DFT results

When tetragonal SnGa₂MgN₄ [I4̄2m] is calculated with a thermal average over PBEsol's bands (fitted to HSE06's), the electron conductivity effective mass (HSE06) is 0.192 mₑ. When orthorhombic Li₂Si₂O₅ (LS2) [Ccc2] is calculated with a thermal average over PBEsol's bands (fitted to HSE06's), the electron conductivity effective mass (HSE06) is 0.563 mₑ.